DFT results

1. TlI [#225]: r²SCAN+rVV10 energy above the hull (EAH) 20 meV per atom, crystal binding energy relative to isolated atoms 2.61 eV atom⁻¹, theoretical density 6.55 g cm⁻³, formation enthalpy with spin-orbit coupling -0.619 eV atom⁻¹; vs experimental value: TlI (Cmcm): cohesive energy = 425 kJ/mol (heats of formation), formation enthalpy = -29.7 kcal/mol, or -0.644 eV/atom (298 K); TlI (yellow, Cmcm): density = 7.09 g/cm³
2. NaBrO2 [P2_1/c, #14]: r²SCAN energy above the hull (EAH) 331 meV per atom, crystal binding energy relative to isolated atoms 2.61 eV atom⁻¹, theoretical density 3.31 g cm⁻³
3. RbGe$_2$VCl$_8$ [#2]: r²SCAN+U+rVV10 energy above the hull (EAH) 52 meV per atom, theoretical density 3.02 g cm⁻³
4. melilite-type ZnBa$_2$Ge$_2$OS$_6$: r²SCAN energy above the hull (EAH) 0.0 meV per atom, crystal binding energy relative to isolated atoms 4.29 eV atom⁻¹, theoretical density 3.82 g cm⁻³; vs experimental value: density = 3.74 g/cm³ (tetragonal, experimental, direct measurement)
5. YSe$_2$O$_6$ [#14]: r²SCAN energy above the hull (EAH) 86 meV per atom, crystal binding energy relative to isolated atoms 4.54 eV atom⁻¹, theoretical density 4.35 g cm⁻³
6. Sr$_5$Li$_2$Cl$_{12}$ [#12]: r²SCAN+rVV10 energy above the hull (EAH) 51 meV per atom, crystal binding energy relative to isolated atoms 4.22 eV atom⁻¹, theoretical density 2.85 g cm⁻³
7. MoW$_2$Te$_2$Se$_4$ [#156]: r²SCAN+rVV10 energy above the hull (EAH) 66 meV per atom, crystal binding energy relative to isolated atoms 4.74 eV atom⁻¹, theoretical density 8.34 g cm⁻³, formation enthalpy with spin-orbit coupling -0.427 eV atom⁻¹
8. LaBaS$_2$F [#129]: r²SCAN+rVV10 energy above the hull (EAH) 115 meV per atom, crystal binding energy relative to isolated atoms 5.66 eV atom⁻¹, theoretical density 4.64 g cm⁻³